First-principles data

[r2SCAN+rVV10] tetragonal AgPd3S4 (space group P42/m, no. 84) (remark: without scattering by electrons; metallic, and in good metals electrons carry most of the heat; the lattice part leaves out scattering by electrons, so may be too high): a-axis lattice thermal conductivity at room temperature (r2SCAN, phonon BTE) = 10.95 W/m·K, lattice thermal conductivity along the b axis at room temperature (BTE, r2SCAN) = 10.95 W/m·K, c-axis lattice thermal conductivity at room temperature from the Boltzmann transport equation with r2SCAN = 10.33 W/m·K, lattice contribution to the thermal conductivity at room temperature (directional average, single isotope per element, r2SCAN + BTE) = 11.14 W/m·K, max. principal κL (300 K, BTE, r2SCAN) = 10.95 W/m·K
[r²SCAN] minrecordite CaZn(CO3)2: a-axis lattice thermal conductivity at room temperature (r2SCAN, phonon BTE) = 4.52 W/m·K, lattice thermal conductivity along the b axis at room temperature (BTE, r2SCAN) = 4.52 W/m·K, c-axis lattice thermal conductivity at room temperature from the Boltzmann transport equation with r2SCAN = 3.87 W/m·K, r2SCAN BTE mean free path Λ50 at 50% thermal conductivity accumulation at room temperature = 14.6 nm, lattice contribution to the thermal conductivity at room temperature (directional average, single isotope per element, r2SCAN + BTE) = 4.33 W/m·K, four-phonon (4ph) share of scattering among the phonons responsible for heat transport at room temperature from the Peierls–Boltzmann equation in r2SCAN = 11.6 %
[r2SCAN+rVV10] InSbS4 (space group P2/m): a-axis lattice thermal conductivity at room temperature (r2SCAN, phonon BTE) = 10.14 W/m·K, lattice thermal conductivity along the b axis at room temperature (BTE, r2SCAN) = 11.54 W/m·K, c-axis lattice thermal conductivity at room temperature from the Boltzmann transport equation with r2SCAN = 1.79 W/m·K, r2SCAN BTE mean free path Λ50 at 50% thermal conductivity accumulation at room temperature = 56.5 nm, lattice contribution to the thermal conductivity at room temperature (directional average, single isotope per element, r2SCAN + BTE) = 7.85 W/m·K, four-phonon (4ph) share of scattering among the phonons responsible for heat transport at room temperature from the Peierls–Boltzmann equation in r2SCAN = 5.5 %
[r²SCAN] tetragonal ordered Mg0.5Cd0.5Te (space group P-4m2, no. 115): a-axis lattice thermal conductivity at room temperature (r2SCAN, phonon BTE) = 6.25 W/m·K, lattice thermal conductivity along the b axis at room temperature (BTE, r2SCAN) = 6.25 W/m·K, c-axis lattice thermal conductivity at room temperature from the Boltzmann transport equation with r2SCAN = 5.36 W/m·K, r2SCAN BTE mean free path Λ50 at 50% thermal conductivity accumulation at room temperature = 108.7 nm, lattice contribution to the thermal conductivity at room temperature (directional average, single isotope per element, r2SCAN + BTE) = 6.10 W/m·K, r2SCAN four-phonon scattering fraction for heat-carrying modes at room temperature = 21.7 %
[r2SCAN+rVV10] NbRhGe (space group Pnma) (remark: without scattering by electrons; metallic, and in good metals electrons carry most of the heat; the lattice part leaves out scattering by electrons, so may be too high): a-axis lattice thermal conductivity at room temperature (r2SCAN, phonon BTE) = 10.53 W/m·K, lattice thermal conductivity along the b axis at room temperature (BTE, r2SCAN) = 9.15 W/m·K, c-axis lattice thermal conductivity at room temperature from the Boltzmann transport equation with r2SCAN = 10.52 W/m·K, lattice contribution to the thermal conductivity at room temperature (directional average, single isotope per element, r2SCAN + BTE) = 10.15 W/m·K, max. principal κL (300 K, BTE, r2SCAN) = 10.53 W/m·K
[r2SCAN+rVV10] orthorhombic InAsSe (space group Pnma, no. 62): a-axis lattice thermal conductivity at room temperature (r2SCAN, phonon BTE) = 4.21 W/m·K, lattice thermal conductivity along the b axis at room temperature (BTE, r2SCAN) = 10.88 W/m·K, c-axis lattice thermal conductivity at room temperature from the Boltzmann transport equation with r2SCAN = 0.95 W/m·K, r2SCAN BTE mean free path Λ50 at 50% thermal conductivity accumulation at room temperature = 49.0 nm, lattice contribution to the thermal conductivity at room temperature (directional average, single isotope per element, r2SCAN + BTE) = 5.38 W/m·K, four-phonon (4ph) share of scattering among the phonons responsible for heat transport at room temperature from the Peierls–Boltzmann equation in r2SCAN = 9.6 %
[r²SCAN] monoclinic BaTe3O8 (space group C2/c, no. 15): a-axis lattice thermal conductivity at room temperature (r2SCAN, phonon BTE) = 2.75 W/m·K, lattice thermal conductivity along the b axis at room temperature (BTE, r2SCAN) = 2.11 W/m·K, c-axis lattice thermal conductivity at room temperature from the Boltzmann transport equation with r2SCAN = 4.37 W/m·K, r2SCAN BTE mean free path Λ50 at 50% thermal conductivity accumulation at room temperature = 28.6 nm, lattice contribution to the thermal conductivity at room temperature (directional average, single isotope per element, r2SCAN + BTE) = 3.29 W/m·K, four-phonon (4ph) share of scattering among the phonons responsible for heat transport at room temperature from the Peierls–Boltzmann equation in r2SCAN = 5.9 %
[r2SCAN+rVV10] BiScO4 (space group P2/c): a-axis lattice thermal conductivity at room temperature (r2SCAN, phonon BTE) = 11.87 W/m·K, lattice thermal conductivity along the b axis at room temperature (BTE, r2SCAN) = 10.23 W/m·K, c-axis lattice thermal conductivity at room temperature from the Boltzmann transport equation with r2SCAN = 12.56 W/m·K, r2SCAN BTE mean free path Λ50 at 50% thermal conductivity accumulation at room temperature = 81.6 nm, lattice contribution to the thermal conductivity at room temperature (directional average, single isotope per element, r2SCAN + BTE) = 11.56 W/m·K, four-phonon (4ph) share of scattering among the phonons responsible for heat transport at room temperature from the Peierls–Boltzmann equation in r2SCAN = 3.0 %